Calculated properties

hybrid DFT (HSE06) run on C2H18MnN2O12S2 (P-1, triclinic) finished: sizes of the largest moments within atomic spheres (Mn) = 4.31 μB
DFT-PBEsol run on ZrSn2O6 (P-31m, trigonal) finished: energy of formation = -2.27 eV per atom
r²SCAN shifted to the HSE06 gap run on Li3Bi2NpSe6 (C2/m, monoclinic) finished: calculated onset above band gap = 0.35 eV, onset of direct absorption at 10 per μm = 3.36 eV, direct absorption at 589 nm = 0.00 per μm, efficiency of an ideal solar cell 0.5 μm thick by direct absorption = 10.7 %
r²SCAN with HSE06 band edges run on ScVO4 (Cmcm, orthorhombic), Zr dopant on a Sc site (remark: further charges may be stable) finished: transition level above valence band (+1/0) = 3.74 eV, transition level below conduction band (+1/0) = 0.89 eV
r²SCAN+U run on MgUF6 (Fm-3m, cubic) finished: energy of formation = -3.90 eV per atom
r²SCAN+rVV10 with HSE06 band edges run on ordered Mg0.2Hg0.8Se (I-4m2, tetragonal), Hg monovacancy, 4e site at (0, 0, 0.2), most favorable growth conditions for the defect (remark: further charges may be stable) finished: formation energy with Fermi level in mid gap = 1.15 eV
r²SCAN+rVV10 run on Na2S·5H2O (Cmcm, orthorhombic) finished: exfoliation energy = 56.5 meV/Å², exfoliation energy = 86 meV/atom, exfoliation energy without relaxing the layer = 77.0 meV/Å², layer ionisation energy = 4.25 eV
DFT (r2SCAN) run on Mg(BH4)2 (P42nm) finished: mean electronic permittivity = 2.62